monoclinic Cs$_{4}$Au$_{2}$HBr (space group P2/m)
functional: r2SCAN+rVV10 shifted to the HSE06 gap
index of refraction at 589 nm for light polarized 6° from the c-axis: 1.98
refractive index n along [010] at λ = 589 nm: 1.99
589 nm index of refraction with vibration direction approximately normal to (100): 2.00

monoclinic GaAl$_{3}$N$_{4}$ (space group Pm)
functional: r2SCAN shifted to the HSE06 gap
refractive index n along [010] at λ = 589 nm: 2.07
refractive index along the c axis at 589 nm: 2.08
refractive index at 589 nm for light polarized along a: 2.11